DFT results

Within DFT (r2SCAN), SrZrO2S [P4mm] is found to have an elastic stiffness C11 of 199 GPa, an elastic stiffness C12 of 67.4 GPa, an elastic stiffness C13 of 72.4 GPa, an elastic stiffness C33 of 93.2 GPa, an elastic stiffness C44 of 31.7 GPa and an elastic stiffness C66 of 79.3 GPa.

P₂Te₂S₉ [Cc] was studied in r²SCAN+rVV10 shifted to the HSE06 gap, where its theoretical absorption onset relative to the band gap equals 0.12 eV, its direct absorption edge (α = 10 μm⁻¹) equals 2.20 eV, its direct optical absorption coefficient α at λ = 589 nm equals 0.00 per μm and its ideal solar cell efficiency for a 0.5 μm thick absorber with direct absorption only equals 18.5 %.

A B dopant on a Si site in alpha-quartz SiO₂ was studied in hybrid DFT (HSE06), where its spin magnetic moment in the +1 charge state equals 2 Bohr magnetons, its spin magnetic moment in the 0 charge state equals 1 Bohr magnetons and its spin magnetic moment in the -1 charge state equals 0 Bohr magnetons.

PbNdInCl6 [P-31c] was studied in r²SCAN+rVV10, where its electron effective mass in the ab plane equals 4.8 m0 and its m_e* along c equals 2.4 m0.

the Re (101̄0)–monolayer MoTe₂ interface was studied in r²SCAN+rVV10, where its unrelaxed work of separation W_sep equals 1.603 J/m2, its out-of-plane spacing between the 2D layer and the electrode equals 2.328 Å, its work function Φ of the contact equals 4.811 eV and its vacuum level change (sheet-covered minus bare surface) equals -0.466 eV.

Within DFT (r2SCAN), Ba₂BiIrO₆ [Fm3̄m] is found to have an atomic volume of 15.3 A^3/atom.

The (101) surface of NbP2S8 [P-4n2] (ending in half a plane of S over S, from the bulk band edges) was studied in hybrid DFT (HSE06), where its surface electron affinity (EA) equals 3.96 eV.

LiBi₄Nb₃O₁₄ [C2/c] was studied in DFT (r2SCAN), where its energy above the hull (EAH) equals 0.0 meV/atom, its crystal binding energy relative to isolated atoms equals 5.37 eV/atom, its density equals 7.44 g/cm³ and its formation enthalpy with spin-orbit coupling equals -2.112 eV/atom.

Within r²SCAN+SOC, Hf₆SnBi₂ [P6̄2m] (ordering with P6̄2m symmetry, 50% of pairs unlike) is found to have a density of states within about 0.4 eV of the Fermi energy of 0.541 states/eV per atom.

Ti₂Pd₂GeSi [R3m] (-1.2% (0001) biaxial strain) was studied in DFT (r2SCAN), where its ε_⊥ (normal to the (0001) plane) equals 0.913 %.

Within r²SCAN+rVV10, FrBrCl₂ [R3̄m] is found to have an energy above the hull (EAH) of 0.0 meV/atom, a density of 4.68 g/cm³ and a formation enthalpy with spin-orbit coupling of -1.309 eV/atom.

Within DFT (r2SCAN), YNi₂GeP [I4mm] is found to have a minimum Ni–P interatomic distance of 2.25 Å, a minimum Ni–Ge interatomic distance of 2.35 Å and a minimum Y–Ge interatomic distance of 3.03 Å.

Within DFT (r2SCAN), Cs₂Cr₂O₇ [C2/c] is found to have a V_zz(Cs) of -3.95 ×10²¹ V/m², a η of the EFG at Cs of 1, a Cs quadrupolar coupling magnitude of 0.328 MHz, a highest NQR transition frequency for Cs of 0.063 MHz, a V_zz(Cr) of 3.00 ×10²¹ V/m² and a η of the EFG at Cr of 0.38.

rock-salt ErAs was studied in hybrid DFT (HSE06), where its S_undoped(300 K) with DOS scattering equals -4 uV/K, its S_undoped(600 K) with DOS scattering equals -7 uV/K and its S_undoped(900 K) with DOS scattering equals -9 uV/K.

Rb₂CdCr₂O₈·2H₂O [P1̄] was studied in r²SCAN shifted to the HSE06 gap, where its direct absorption edge (α = 1 μm⁻¹) equals 4.30 eV, its theoretical absorption onset relative to the band gap equals 0.17 eV, its direct absorption edge (α = 10 μm⁻¹) equals 4.37 eV, its direct optical absorption coefficient α at λ = 589 nm equals 0.00 per μm and its ideal solar cell efficiency for a 0.5 μm thick absorber with direct absorption only equals 0.0 %.

Ni₅Rh₄Cu [C2/m] was studied in DFT (r2SCAN), where its formation energy from the elements equals 0.05 eV/atom.

K-phase YSiO₂N [C2/c] was studied in DFT (r2SCAN), where its magnetic moment per atom equals 0.00 Bohr magnetons per atom.

Within r²SCAN+rVV10, Mg5HgBr12 [C2/m] is found to have an average partial charge on magnesium by Bader partitioning of 1.71 e, an average partial charge on mercury by Bader partitioning of 0.76 e and an average partial charge on bromine by Bader partitioning of -0.78 e.

Within DFT (r2SCAN), Ca₈Mg₂Pt [C2/m] is found to have an Im ε_inter at ħω = 0.5 eV of 85, an Im ε_inter at ħω = 0.75 eV of 40, an Im ε_inter at ħω = 1 eV of 23, an Im ε_inter at ħω = 1.25 eV of 14, an Im ε_inter at ħω = 1.5 eV of 8.7 and an Im ε_inter at ħω = 2 eV of 5.5.

Within hybrid DFT (HSE06), Y₄Ga₂O(100) [I4/mmm] (4.5 Å thick layer) (remark: doubtful: this k-mesh is coarse for a metal) is found to have a surface electron affinity (EA) of 2.43 eV.

Within DFT (r2SCAN), Nb4InB2P [P-6m2] is found to have a modulus of rigidity of 107 GPa, a Young's modulus (Y) of 266 GPa, a ν of 0.24, a density of 7.27 g/cm³, a K of 173 GPa and a universal elastic anisotropy (A_U) of 0.23.

Within DFT (PBEsol), Cu₂Al₇ [P3̄1m] (remark: doubtful) is found to have a resistivity ρ at 300 K of 5.9 μΩ·cm.

Within r²SCAN+rVV10 with HSE06 band edges, a Li dopant on a Cd site in ordered Mg₀.₇₅Cd₀.₂₅Te [P4̄m2] (remark: further charges may be stable) is found to have a number of singly occupied orbitals in the 0 charge state of 1 and a number of singly occupied orbitals in the -1 charge state of 0.00.

Co₂PdNi(112̄0) [P6̄m2] (6.4 Å thick layer) was studied in HISS, where its theoretical electronic band gap equals 0.00 eV.

Within DFT (r2SCAN), AgAsSeO₆ [P312] (T = 600 K) is found to have a median free path of the heat carriers of 3.6 nm, a median group velocity v_g of the heat carriers of 2.9 km/s and a median lifetime of the phonons responsible for heat conduction of 1.1 ps.

Within DFT (PBEsol), Tl2PbI3Cl [Cm] is found to have a harmonic mean of the directional hole effective masses of 1.030 m0, a Voigt–Reuss–Hill shear modulus of 3.03 GPa, a Hill-averaged Young's modulus of 8.29 GPa, an ω_max(Γ) of the simulation cell of 150.9 1/cm, a VRH Poisson's ratio of 0.370 and an aggregate compressional wave velocity V_P of 1.582 km/s.

Within DFT (r2SCAN), MgHf₂ [R3̄m] is found to have a density of states within about 0.4 eV of the Fermi energy of 0.569 states/eV per atom.

C₁₂H₁₀Br₂O₆ [P2₁/c] was studied in r²SCAN+rVV10, where its average partial charge on carbon by Bader partitioning equals 0.53 e, its average partial charge on hydrogen by Bader partitioning equals 0.04 e, its average partial charge on oxygen by Bader partitioning equals -1.16 e and its average partial charge on bromine by Bader partitioning equals 0.05 e.

a-Sb₀.₂Se₀.₈ was studied in r²SCAN+rVV10 (remark: a learned potential made the glass), where its density equals 4.779 g/cm³, its average coordination number equals 2.30, its bond length (mean) equals 2.531 Å and its formation energy equals -0.0289 eV/atom.

MgNbMoO₆ [P4₂nm] was studied in r²SCAN+U, where its electron effective mass equals 2.20 m0.

Na₂NiO₂ [Cmc2₁] was studied in r²SCAN+U, where its V_zz(Ni) equals -18.6 ×10²¹ V/m², its η of the EFG at Ni equals 0.07, its Ni quadrupolar coupling magnitude equals 72.9 MHz and its highest NQR transition frequency for Ni equals 36.5 MHz.

MgIn8Ga6 [R-3] was studied in DFT (r2SCAN), where its Re ε_r at 633 nm wavelength equals -28 and its imaginary part of the dielectric function at 633 nm equals 28.